Computed values

Crystal  Symmetry  Functional  Result
ordered Mg₀.₂₅Cd₀.₂₅Zn₀.₅O  P3m1  DFT-PBEsol  cell volume V (8 atoms) 102.4 Å³
Cs₅PdO₂Se  P4/mmm  r²SCAN+rVV10  cell volume V 323.2 Å³; number of atoms in the cell 9; volume per atom 35.91 Å³
Nb₆Mn₅Fe  Immm  DFT-r2SCAN  cell volume V (24 atoms) 342.0 Å³
BiScS3  P21/m  MACE-MPA-0 (machine-learned potential)  cell volume V (10 atoms) 260.5 Å³
Y₄MgS₅  I4/m  DFT-r2SCAN  cell volume V (20 atoms) 410.6 Å³; volume per atom 20.53 Å³
Sc3Zr  Pm-3m  DFT-r2SCAN  cell volume V 96.76 Å³; number of atoms in the cell 4
B2 CoAl  -  PET-OMat-S (machine-learned potential)  cell volume V (2 atoms) 23.18 Å³
Hf₄C₂SbTe  P6̄m2  PET-OMat-S (machine-learned potential)  cell volume V (8 atoms) 140.9 Å³
K3H2F  I4/mmm  vdW-DF-cx  cell volume V 256.3 Å³; number of formula units Z 2
TlGeBiI6  P312  PET-OMat-S+D3(BJ) (machine-learned potential)  cell volume V 382.3 Å³; number of atoms in the cell 9; volume per atom 42.48 Å³
MnTh₂N₃  Immm  DFT-r2SCAN  cell volume V 173.2 Å³; number of formula units Z 2
FeO(SeO4)  P4/n  r²SCAN+U  cell volume V 158.9 Å³; number of atoms in the cell 14
Nb₄O₅I₁₀  C2  HSE06+D3  cell volume V (Z = 2) 1097 Å³
AlB₃SbAs₃  Pm  PET-OMat-S (machine-learned potential)  cell volume V 138.8 Å³; number of atoms in the cell 8
chalcopyrite CuAlS₂  -  DFT-r2SCAN  cell volume V 293.8 Å³; number of formula units Z 4
δ-TiH₂  -  rev-vdW-DF2  cell volume V 85.89 Å³; number of atoms in the cell 12
ordered In₀.₇₅Ga₀.₂₅Sb₀.₅As₀.₅  P3m1  DFT-PBEsol  cell volume V (8 atoms) 239.9 Å³; volume per atom 29.98 Å³
TiTaCAs  P6₃mc  DFT-r2SCAN  cell volume V 109.5 Å³; number of formula units Z 2
orthorhombic IrSi  -  DFT (LDA)  cell volume V 110.3 Å³; number of formula units Z 4
LaSmSiO₅  C2/c  DFT-r2SCAN  cell volume V 942.7 Å³; number of atoms in the cell 64
Al₃GaAs₄  P4̄3m  PET-OMAD-S+D3(BJ) (machine-learned potential)  cell volume V 177.6 Å³; number of formula units Z 1; volume per atom 22.21 Å³
ordered RbCd₀.₅Zn₀.₅P  P6̄m2  PET-MAD-S 1.6+D3(BJ) (machine-learned potential)  cell volume V 165.0 Å³; number of atoms in the cell 6; volume per atom 27.51 Å³
Ag₂MnTiF₈  I4̄  PBE+U  cell volume V (Z = 2) 337.9 Å³; volume per atom 14.08 Å³
ZrVGe  I4/mmm  DFT-r2SCAN  cell volume V (12 atoms) 205.6 Å³